Q: What does r2SCAN give for trigonal PtSn2S6 in P-31m?
A: The cell volume (Z = 1) is 212.6 Å³ and the volume per atom is 23.62 Å³.

Q: What does LDA give for rhombohedral Mg2NiCu3 in R-3m?
A: The cell volume (hexagonal axes) is 236.2 Å³ and the number of atoms in the cell is 18.

Q: What does LDA give for cubic Y3ScPt4Sb4 in P-43m?
A: The cell volume is 264.3 Å³ and the number of atoms in the cell is 12.

Q: What does M06-SX give for tetragonal ordered Sc0.5Al0.5N in P4/nmm?
A: The cell volume is 79.81 Å³ and the number of atoms in the cell is 8.

Q: What does r2SCAN give for Mg2IrSn in F-43m?
A: The cell volume is 277.1 Å³ and the number of atoms in the cell is 16.

Task: estimate the r2SCAN result for rhombohedral LiLuTe2 in R-3m.
Answer: cell volume (hexagonal axes) 334.7 Å³ and number of atoms in the cell 12

Q: What does r2SCAN give for tetragonal BaTb2PdO5 in P4/mbm?
A: The cell volume is 251.3 Å³ and the number of formula units Z is 2.

Q: What does PBEsol give for Li4CuF5 in I4/mmm?
A: The cell volume (20 atoms) is 183.7 Å³.

Task: estimate the r²SCAN+rVV10 result for KPdH2 in P4/mmm.
Answer: cell volume 55.40 Å³, number of atoms in the cell 4 and volume per atom 13.85 Å³

Task: estimate the PBEsol result for trigonal Zn3SeTe2 in P3m1.
Answer: cell volume (Z = 1) 156.3 Å³ and volume per atom 26.05 Å³

Task: estimate the PBEsol result for monoclinic GST225 in Cm.
Answer: cell volume 534.5 Å³ and number of formula units Z 2

Q: What does PET-OMat-S (machine-learned potential) give for monoclinic Pb2Hg3Se2Te3 in C2/m?
A: The cell volume (Z = 2) is 614.1 Å³.